Computed values

| Formula | Symmetry | Method | ΔE_hull [meV atom⁻¹] | Cohesion energy [eV/atom] | Theoretical density [g/cm^3] | E_form (SOC) [eV/atom] |
|---|---|---|---|---|---|---|
| Sb3TeI7 | P3m1 | r2SCAN+rVV10 | 6 | 2.25 | 5.27 | -0.318 |